Computed values

Task: estimate the SCAN result for Ta2Nb2As3P5 in P1, #1 (remark: doubtful: it includes the strain energy of another functional's geometry).
Answer: energy of mixing from TaNbAs4 and TaNbP4 in the Cm structure 15.12 meV/atom